Simulation summary

Within HSE06 + spin-orbit coupling, rock-salt CaPo is found to have an intrinsic Seebeck coefficient at 600 K with DOS scattering of 437 μV K⁻¹ and an intrinsic Seebeck coefficient at 900 K with DOS scattering of 281 μV K⁻¹. Within HSE06 + spin-orbit coupling, BaSrTi2N4 (P4mm) is found to have an intrinsic Seebeck coefficient at 900 K with DOS scattering of -1021 μV K⁻¹. Ba2ZnBi2 (Ibam) was studied in r2SCAN + spin-orbit coupling (remark: The undoped crystal's own electrons and holes change the coefficient by 10 μV/K or more up to 10²⁰ per cm³ at 300 K, up to 10²⁰ at 600 K and up to 10²⁰ at 900 K, and the second set's often at heavier doping and lower temperature too. Those values hang on the overlap, and on giving electrons and holes the same relaxation time. r2SCAN can close a real gap. HSE06 gives these bands no gap), where its intrinsic Seebeck coefficient at 300 K with DOS scattering equals 65 μV K⁻¹, its intrinsic Seebeck coefficient at 600 K with DOS scattering equals 58 μV K⁻¹ and its intrinsic Seebeck coefficient at 900 K with DOS scattering equals 49 μV K⁻¹. Within HSE06 hybrid DFT, DyIr3B2 (P6/mmm) is found to have an intrinsic Seebeck coefficient at 300 K with DOS scattering of -10 μV K⁻¹, an intrinsic Seebeck coefficient at 600 K with DOS scattering of -18 μV K⁻¹ and an intrinsic Seebeck coefficient at 900 K with DOS scattering of -22 μV K⁻¹. Within HSE06 + spin-orbit coupling, ordered Mg₀.₅Cd₀.₅Te₀.₅Se₀.₅ (R3m) is found to have an intrinsic Seebeck coefficient at 900 K with DOS scattering of -824 μV K⁻¹.